r2SCAN+rVV10 gives KMgH3 (110) grown on CaZrO3 (100) a work of separation of 2.01 J/m², a shortest distance across of 2.01 Å and an interface dipole of 0.261 eV.
r2SCAN+rVV10 predicts that LaPd3 (110) grown on CaGa2As2 (11-20) (remark: this method failed a lab check: work of separation) has a work of separation of 2.40 J/m².
r2SCAN+rVV10 predicts that Ni2In3 (0001) grown on cubic ZnS (110) (remark: this method failed a lab check: work of separation) has a work of separation of 0.774 J/m².
r2SCAN+rVV10 predicts that Li (100) grown on HfRu (110) has a work of separation of 2.11 J/m², a shortest distance across of 2.64 Å and a contact potential of -1.46 eV.
r2SCAN+rVV10 predicts that P-3m1 MgBe2N2(0001) on R-3c Al6Ge5(10-11) has a work of separation of 0.723 J/m², a shortest distance across of 1.99 Å and an interface dipole of -1.48 eV.
r2SCAN+rVV10 gives Rh (001) on top of TiSi-ended Mn5Si3-type Ti5Si3 (10−11) (remark: this method failed its lab check) a work of separation of 6.01 J/m², a work of adhesion (at most twice the metal's surface energy) of 6.01 J/m² and a contact angle of 17 degrees.
r2SCAN+rVV10 predicts that R-3m SrZrN2(10-14) on Pbcn MgTe2O5(001) has a work of separation of 1.40 J/m² and a shortest distance across of 1.91 Å.
r2SCAN+rVV10 predicts that TcP3 (100) grown on monoclinic HfZrO4 (001) [ferroelectric hafnia (100)] has a work of separation of 0.899 J/m², a shortest distance across of 1.63 Å and an interface dipole of 0.622 eV.
r2SCAN+rVV10 predicts that Cr (100) grown on AlP (110) (remark: this method failed a lab check: work of separation) has a work of separation of 2.10 J/m².
r2SCAN+rVV10 gives P63/mmc AlTi4N3(0001) on F-43m AlP(111)A (remark: this method failed a lab check: work of separation) a work of separation of 2.97 J/m².
r2SCAN+rVV10 predicts that Sc (0001) on top of TiAl-ended antiperovskite-type Ti3AlC (111) has a work of separation of 3.42 J/m², a work of adhesion (at most twice the metal's surface energy) of 3.00 J/m², a contact angle of 0 degrees and a spacing of 2.51 Å.
r2SCAN+rVV10 predicts that La(111) on Ta2C(01−12) (anti-CdI2 structure) has a work of separation of 3.00 J/m², a work of adhesion (at most twice the metal's surface energy) of 1.70 J/m², a contact angle of 0 degrees and a spacing of 2.18 Å.
r2SCAN+rVV10 gives Cmcm BaPd(010) on P-6m2 WC(10-10) a work of separation of 1.66 J/m², a shortest distance across of 2.67 Å and a contact potential of -3.29 eV.
r2SCAN+rVV10 gives Bi2Se3 (0001) grown on monoclinic BiVO4 (010) a work of separation of 0.311 J/m², a shortest distance across of 2.99 Å and an interface dipole of -0.459 eV.
r2SCAN+rVV10 predicts that BiPO4 (0001) grown on La2O2Se (0001) has a work of separation of 0.81 J/m², a shortest distance across of 2.06 Å and an interface dipole of 0.22 eV.
r2SCAN+rVV10 predicts that I4/mcm Co2B(110) on P63mc InN(0001)A (remark: this method failed a lab check: work of separation) has a work of separation of 3.20 J/m².
r2SCAN+rVV10 predicts that TmAu (110) grown on ZnGeN2 (010) (remark: this method failed a lab check: work of separation) has a work of separation of 2.44 J/m².
r2SCAN+rVV10 gives YAlO3 (001) grown on GdGaO3 (100) a work of separation of 3.61 J/m², a shortest distance across of 1.89 Å and an interface dipole of 0.279 eV.
r2SCAN+rVV10 predicts that RuSi (100) grown on Ge (111) has a work of separation of 2.45 J/m², a shortest distance across of 2.39 Å and an interface dipole of 0.35 eV.
r2SCAN+rVV10 predicts that CoSn (20-21) grown on Pt (111) has a work of separation of 3.52 J/m², a shortest distance across of 2.50 Å and a contact potential of -1.13 eV.
r2SCAN+rVV10 gives Fm-3m TbAs(100) on C2/m Hf2Te(001) a work of separation of 0.92 J/m², a shortest distance across of 2.67 Å and a contact potential of 0.60 eV.
r2SCAN+rVV10 gives Ti (0001) on top of SiC (11−20) (4H type) (remark: this method failed its lab check) a work of separation of 4.43 J/m², a work of adhesion (at most twice the metal's surface energy) of 4.43 J/m² and a contact angle of 33 degrees.
r2SCAN+rVV10 predicts that SrSnO3 (010) grown on Ba3In2O6 (001) has a work of separation of 3.02 J/m², a shortest distance across of 2.02 Å and an interface dipole of 1.25 eV.
r2SCAN+rVV10 predicts that CaF2 (111) grown on ScN (100) has a work of separation of 0.73 J/m², a shortest distance across of 2.24 Å and an interface dipole of -0.42 eV.